First-principles data

formula & symmetry & system & functional & remark & result \\
\hline
K$_3$Ag$_2$PdCl$_9$ & #164 & - & r²SCAN+rVV10 & - & nearest-neighbour Pd–Cl distance 2.39 Å; nearest-neighbour Ag–Cl distance 2.53 Å; nearest-neighbour K–Cl distance 3.36 Å \\
GeF2 & P212121 & - & r²SCAN and r²SCAN+rVV10 & signs depend on the cell's orientation & r$_{63}$^el 0.11 pm/V; r$_{52}$^el 0.11 pm/V; r$_{41}$^el 0.10 pm/V \\
RbHgPuSe$_3$ & #63 & - & DFT-HSE06 & - & theoretical smallest valence-to-conduction band separation at the same k-point 1.70 eV \\
Ge$_5$OSe$_4$ & #5 & - & r²SCAN+rVV10 & - & theoretical bandgap energy 0.07 eV \\
Fe$_7$Zn & #139 & - & DFT-r2SCAN & - & ⟨V$_{Bader}$⟩(Fe) 11.9 Å³; ⟨V$_{Bader}$⟩(Zn) 12.1 Å³ \\
BaSr$_2$Ca$_2$F$_{10}$ & #139 & temp. 300 K & DFT-r2SCAN & - & upper cut-off frequency enclosing 50% of the integrated spectral thermal conductivity κ(ω) 69 cm-1; upper cut-off frequency enclosing 90% of the integrated spectral thermal conductivity κ(ω) 224 cm-1 \\
Mg$_2$Pd$_3$Ag$_3$ & #47 & - & DFT-r2SCAN & - & density of states at the Fermi level 0.19 per eV per atom \\
Ca6Pd3Pt & P21/m & - & DFT-r2SCAN & - & n(Pd 4d) per atom summed over filled states 9.7; Pd 4d-band center vs. E$_F$ (occupied states) -2.88 eV; n(Pt 5d) per atom summed over filled states 9.5; Pt 5d-band center vs. E$_F$ (occupied states) -3.00 eV \\
Sr$_4$CaO$_5$ & #166 & - & PBE0 & - & net spin moment 0.00 μB/atom \\
Sr$_2$(CN$_2$)Cl$_2$ & #12 & strontium self-interstitial & DD-RSH-CAM & further charges may be stable & (2+/0) charge transition level above the VBM 5.16 eV; (2+/0) charge transition level below the CBM 1.96 eV \\
LuZnPO & #166 & - & r²SCAN+D3(BJ) & - & theoretical direct gap E$_g$,dir 1.401 eV \\
CuAlSeS & Cc & (110) surface, ending in Cu over Se and Cu and, on the other side, ending in Se over Al & DFT-r2SCAN & - & mean surface energy γ 0.52 J/m^2; mean surface stress (f$_{xx}$ + f$_{yy}$)/2 (tension positive) 0.2 N/m \\
CsMnI$_2$Br & #108 & - & r²SCAN+U+rVV10 & - & absolute local spin moment on Mn including SOC 4.41 Bohr magnetons \\
KNa2NpO5 & Immm & - & r²SCAN shifted to the HSE06 gap + spin-orbit coupling & - & lowest photon energy with direct absorption coefficient α$_{dir}$ ≥ 1 μm⁻¹ 2.97 eV; theoretical onset energy in excess of the band gap E$_g$ 0.16 eV; lowest photon energy with direct absorption coefficient α$_{dir}$ ≥ 10 μm⁻¹ 4.25 eV; absorption coefficient at 589 nm from direct transitions 0.00 per μm; maximum theoretical PV efficiency for a 0.5-micrometer-thick absorber (direct absorption only) 4.6 % \\
Ca$_3$MgPd$_3$ & #63 & - & DFT-r2SCAN & - & hyperbolic spectral bandwidth Δ(ħω) 0.00 eV; mean imaginary part of the interband dielectric function from 800 to 2500 nm 36 \\
MgNiAu$_2$ & #119 & - & DFT-r2SCAN & - & atomic volume 15.4 A^3/atom \\
Y3Ir2PtSn3 & P-62m & - & DFT-r2SCAN & - & Y 4d projected DOS at the Fermi level (states/eV per Y atom) 0.42; Ir 5d projected DOS at the Fermi level (states/eV per Ir atom) 0.46; Pt 5d projected DOS at the Fermi level (states/eV per Pt atom) 0.10; Sn 5s projected DOS at the Fermi level (states/eV per Sn atom) 0.015; Sn 5p projected DOS at the Fermi level (states/eV per Sn atom) 0.41 \\
Mg$_7$Pd$_2$Zn$_2$ & #12 & - & DFT-r2SCAN & - & lightness in the CIE L*a*b* color space 89; CIELAB a* (+ red, − green) 0.00; CIELAB yellow-blue coordinate b* 2; CIE 1976 a,b chroma 2 \\
SnTa$_2$O$_6$ & #15 & tungsten replacing tantalum & DD-RSH-CAM & - & (1+/0) charge transition level above the VBM 1.78 eV; donor ionization energy (1+/0) 1.72 eV; acceptor ionization energy (0/1−) 2.19 eV; (0/1−) charge transition level below the CBM 1.31 eV \\
NbPd$_2$Pt$_4$ & #12 & - & DFT-r2SCAN & - & optical absorption per unit volume of a small spherical particle in water between 400 and 700 nm 9.2 μm²/μm³; optical absorption per unit volume of a small spherical particle in water between 700 and 1350 nm 3.0 μm²/μm³ \\
C$_{12}$H$_{38}$CuO$_{14}$S$_8$ & #2 & - & r²SCAN+rVV10 & - & principal EFG component V$_{zz}$ at the Cu site -18.7 ×10²¹ V/m²; asymmetry parameter of the electric field gradient at Cu 0.20; abs(C$_Q$) for Cu 99.3 MHz; position of the highest-frequency peak in the copper NQR spectrum 50.0 MHz \\
CsYCdSe3 & Cmcm & at 600 K & r²SCAN+rVV10 & - & median mean free path of heat-carrying phonons 4.4 nm; median group velocity of heat-carrying phonons 1.5 km/s; median τ$_{ph}$ (heat carriers) 3.4 ps \\
LaFeO$_3$ (lanthanum iron oxide) & #74 & - & DFT-PBEsol & - & theoretical bandgap energy 0.00 eV \\
Co4IrGa5 & P4/mmm & - & DFT-r2SCAN & - & net spin moment 0.00 μB/atom \\